{"formula": "GeS(001) on a LiTa3O8(110) substrate", "xc": "r2SCAN+rVV10", "interface separation energy [J/m²]": 0.31, "minimum interfacial distance [Å]": 2.10, "interfacial dipole shift [eV]": 1.00}
{"formula": "hexagonal HfIrIn", "sg": "P-62m, No. 189", "xc": "r2SCAN", "DOS(EF) (with SOC) [per eV per atom]": 0.23}
{"formula": "ZnP", "sg": "Pbca", "xc": "HSE06 with spin–orbit coupling", "intrinsic carrier concentration at 900 K [cm⁻³]": 1.5e+16}
{"formula": "KBa2ReO6", "sg": "P21/c", "xc": "r2SCAN", "EFG Vzz (K) [×10²¹ V/m²]": 0.87, "K quadrupolar asymmetry parameter ηQ": 0.67, "absolute value of eQV_zz/h at the potassium nucleus [MHz]": 1.27, "highest pure quadrupole resonance frequency of potassium [MHz]": 0.683, "EFG Vzz (Ba) [×10²¹ V/m²]": -7.04, "Ba quadrupolar asymmetry parameter ηQ": 0.08}